[DFT (r2SCAN)] SrW2Si2C in #123: per-atom electron population of the occupied W(5d) states = 5.1, occupied W 5d band center relative to the Fermi level = -3.30 eV, per-atom electron population of the occupied Si(3p) states = 3.0, occupied Si 3p band center relative to the Fermi level = -3.51 eV, per-atom electron population of the occupied C(2p) states = 3.3, occupied C 2p band center relative to the Fermi level = -4.56 eV
[r²SCAN with HSE06 band edges] Ca4Al2Si2O11 in C2, Ca vacancy, site 2a at 0 0 0, in the growth that favours it most (remark: further charges may be stable): midgap formation energy = -1.39 eV
[r²SCAN+rVV10] CaSn2S4 in #65: rigidity modulus = 32 GPa, Young's modulus of elasticity = 81 GPa
[hybrid DFT (HSE06)] rhombohedral LaGaO3 in R-3c, +3.6% biaxial strain in the (0001) plane, other dimensions held: calculated E_g = 4.55 eV; vs measured: unstrained LaGaO3 (orthorhombic perovskite, Pnma): band gap = 4.4 eV
[hybrid DFT (HSE06)] In5AlAs6 in #5, Zn_Al, 1 in 4: calculated largest energy gap near the Fermi level = 0.667 eV, calculated E_LUMO − E_HOMO = 0.000 eV
[r²SCAN+rVV10] BaAu5 in #191 (remark: doubtful): DOS within ~0.2 eV of E_F = 0.399 states/eV per atom
[PET-OMAD-S (machine-learned potential)] Sn4S5 in I4/m, +2.4% biaxial strain in the (110) plane: lowest optical phonon frequency at Γ (imaginary shown as negative) = 53.99 1/cm
[r²SCAN+U] Na2TlMnF8 in #12: magnetization M = 0.33 μ_B/atom